Calculated properties

HSE06 + SOC gives ScAl3C3 (P63/mmc) a undoped conductivity over relaxation time (a, 600 K) of 0.0043 ×10¹⁸ per Ω m s, a undoped conductivity over relaxation time (a, 900 K) of 0.089 ×10¹⁸ per Ω m s, a undoped conductivity over relaxation time (c, 600 K) of 0.0075 ×10¹⁸ per Ω m s and a undoped conductivity over relaxation time (c, 900 K) of 0.14 ×10¹⁸ per Ω m s.

DFT (r2SCAN) predicts that tetragonal Ti₂IrCu (P4/mmm) has an absorption of a small sphere in water (400 to 700 nm) of 13 μm²/μm³ and an absorption of a small sphere in water (700 to 1350 nm) of 5.1 μm²/μm³.

r²SCAN+rVV10 gives trigonal LiTlTcCl₆ (P-31c) a sizes of spin moments (with spin-orbit coupling, Tc) of 2.04 μB.

DFT (r2SCAN) gives monoclinic CaNi₃As₂ (C2/m) a states at the Fermi level per eV per atom of its element (Ca 3d) of 0.29, a states at the Fermi level per eV per atom of its element (Ni 3d) of 0.81, a states at the Fermi level per eV per atom of its element (As 4s) of 0.029 and a states at the Fermi level per eV per atom of its element (As 4p) of 0.41.

hybrid DFT (HSE06) predicts that triclinic CoSc₂VN₄ (P-1) has a density of 5.25 g/cm³.

DFT (r2SCAN) gives monoclinic Li₅SnAs₃ (C2/c) an interband ε2 (0.5 eV) of 13, an interband ε2 (0.75 eV) of 9.5, an interband ε2 (1 eV) of 7.4, an interband ε2 (1.25 eV) of 6.6, an interband ε2 (1.5 eV) of 6.0 and an interband ε2 (2 eV) of 6.0.

r²SCAN+U predicts that tetragonal Ba₄Nd₂Cu₂O₉ (P-4n2) has a largest spin moment within a sphere without 4f moments of 0.58 μB and a best other order less best altermagnet of -108 meV per magnetic atom.

DFT (r2SCAN) gives the (103) surface of CaRh2P2 (I4/mmm) (ending in Rh over P) a surface energy of 0.83 J/m2.

r²SCAN+rVV10 shifted to the HSE06 gap gives orthorhombic CsRb₃Br₄ (Cmmm) an onset of direct absorption at 1 per μm of 5.52 eV, a computed onset above band gap of 0.02 eV, an onset of direct absorption at 10 per μm of 6.34 eV, a direct absorption at 589 nm of 0.00 per μm and an efficiency of an ideal solar cell 0.5 μm thick by direct absorption of 0.0 %.

r²SCAN+U predicts that orthorhombic Cu₂NpRuO₈ (Cmmm) has a volume of 11.2 Å³/atom.

hybrid DFT (HSE06) gives LiTiP2O7 (P21) a computed least direct gap of 3.19 eV.

r²SCAN+rVV10 gives trigonal PrIrI (P-3m1) an exfoliation energy of 14.13 meV/Å².